Computed values

BaCu2TiTe3Se [P1]
functional: r²SCAN
ΔE_f: -0.89 eV/atom